- tetragonal As1 O1 Ru1 Th1 in P4/nmm, #129: linear response in r2SCAN dimensionless e-ph coupling constant 0.92
- tetragonal Mo7 Tc1 in P4/mmm, #123: linear response in PBEsol dimensionless e-ph coupling constant 0.83
- La2ZnBi4 in P-4m2: linear response in r2SCAN dimensionless e-ph coupling constant 0.32